First-principles data

* ThSm₂S₅ (Pnma, no. 62): r²SCAN mean phonon frequency ⟨ω⟩ for Sm atoms 100 cm^-1, mean phonon frequency ⟨ω⟩ for Th atoms 106 cm^-1, mean phonon frequency ⟨ω⟩ for S atoms 228 cm^-1
* (010)-oriented InAgS₂ surface (Pna2₁, no. 33), top layer InAgS2, then InAgS2, from the bulk band edges: HSE06 surface ionization potential (IP) 6.5 eV
* Pb₂In₂KCs (P4mm, no. 99): SevenNet-0 (machine-learned potential) heat of formation -0.2 eV atom⁻¹
* HfTe₂ (R-3m, no. 166): r2SCAN+rVV10 shear modulus G 14.5 GPa, elastic modulus 36.5 GPa, Poisson's ratio ν 0.26, ρ 7.56 g/cc, bulk modulus of elasticity 23.4 GPa, A^U 4.6
* K2Tb2US6 (C2/m): r2SCAN+rVV10 shifted to the HSE06 gap refractive index extrapolated to infinite wavelength 2.06, high-frequency relative permittivity 4.26, refractive index at 589 nm 2.14, Δn(λ → ∞) 0.158, birefringence at a wavelength of 589 nm 0.188, νd 19
* Sn₂Ba₆NF (Fm-3m, no. 225): HSE06 calculated Eg (with SOC) 0.00 eV
* AlAg (Pmmn, no. 59): r²SCAN Ag 4d PDOS at EF (states/eV/Ag atom) 0.046, Al 3p PDOS at EF (states/eV/Al atom) 0.23
* OsCuF₆ (P-31c, no. 163): HSE06 calculated minimum direct band gap 0.50 eV
* HoCuGe (P63/mmc): HSE06 intrinsic a-axis thermopower at 300 K -14 μV/K, intrinsic a-axis thermopower at 600 K -26 μV/K, intrinsic a-axis thermopower at 900 K -33 μV/K, intrinsic Seebeck coefficient along the c axis at 300 K 1 μV/K, intrinsic Seebeck coefficient along the c axis at 600 K -3 μV/K, intrinsic Seebeck coefficient along the c axis at 900 K -16 μV/K
* AmLiRb₂Br₆ (Fm-3m, no. 225): r2SCAN+rVV10 modulus of the Am atomic spin moment with SO coupling 5.62 μB, total spin mag. moment incl. SO coupling 5.84 μB per formula unit
* SnTaNbS5O (Cm): r²SCAN ρ 4.662 g/cc, ⟨dNN⟩ 2.261 Å, unit-cell parameter a 13.42 Å, length of lattice vector b 3.838 Å, c-axis lattice parameter 9.255 Å, conventional unit-cell parameter β 121.8 degrees
* La4PNS2 (P2/m): HSE06 calculated Eg 0.0 eV